| compound | space group | method | result |
|---|---|---|---|
| Mg2SnSiP4 | I-4 | r²SCANh | unit cell volume 364.3 Å³; number of atoms in the cell 16; volume per atom 22.77 Å³ |
| Sc2InTe | R3m | r2SCAN | unit cell volume (hexagonal axes, Z = 3) 306.1 Å³ |
| La3MgAl2 | P-3m1 | r2SCAN | unit-cell volume (12 atoms) 345.7 Å³ |
| Sc3PdNi2 | P4/mmm | vdW-DF | volume of the unit cell (6 atoms) 101.6 Å³; volume per atom 16.93 Å³ |
| TiPd3 | I4/mmm | PET-OMAD-S (machine-learned potential) | unit-cell volume 116.3 Å³; number of formula units Z 2 |
| U2O2TeS | P4mm | r2SCAN | volume of the unit cell (6 atoms) 116.7 Å³ |
| ZrPtSe4 | P2/m | optB88-vdW | unit-cell volume (6 atoms) 144.5 Å³ |
| demicheleite-(I) (bismuth thioiodide) | Pnma | SevenNet-0+D3(BJ) (machine-learned potential) | conventional cell volume 358.2 Å³; number of atoms in the cell 12 |
| TiS2 | Fm-3m | GFN1-xTB (tight binding) | unit cell volume (12 atoms) 204.6 Å³ |
| Cu2ICl | P-4m2 | PBEsol | volume of the unit cell 88.35 Å³; number of formula units Z 1 |
| NaCdSbS3 | C2/c | SevenNet-l3i5 (machine-learned potential) | volume of the unit cell 1166 Å³; number of formula units Z 8 |
| corundum-type dititanium trioxide | R-3c | PBEsol | cell volume V (hexagonal axes) 304.3 Å³; number of formula units Z 6; volume per atom 10.14 Å³ |
| TcAgF6 | R-3 | SevenNet-l3i5 (machine-learned potential) | unit cell volume (hexagonal axes) 403.2 Å³; number of atoms in the cell 24 |
| niobium(IV) telluride | P-6m2 | HSE06+D3(BJ) | unit-cell volume 287.6 Å³; number of formula units Z 4 |
| Ga2SeS | P-6m2 | LDA | unit-cell volume 177.3 Å³; number of formula units Z 2 |
| LiAu3S2 | Ibam | r²SCAN+rVV10 | cell volume V 499.0 Å³; number of atoms in the cell 24; volume per atom 20.79 Å³ |
| CoNi2Pt2Pd | I-4m2 | PBEsol | cell volume V (Z = 4) 306.7 Å³ |
| fcc elemental ruthenium | - | r2SCAN | cell volume 54.25 Å³; number of atoms in the cell 4; volume per atom 13.56 Å³ |
| RbNiVO4 | R-3 | r²SCAN+U | unit cell volume (hexagonal axes, 42 atoms) 656.9 Å³ |
| Cu2AuSn2 | P3m1 | r2SCAN | unit cell volume (Z = 1) 92.84 Å³ |
| cupric selenide | P4/nmm | rev-vdW-DF2 | volume of the conventional unit cell 75.51 Å³; number of formula units Z 2 |
| Nb3WTi2C6 | P-3m1 | r2SCAN | cell volume (Z = 1) 128.8 Å³; volume per atom 10.74 Å³ |
| MoSiGe | P3_212 | HSE06 | unit-cell volume (Z = 3) 125.9 Å³ |
| CaSnB2S6 | R-3 | r2SCAN | volume of the unit cell (hexagonal axes, 30 atoms) 634.5 Å³ |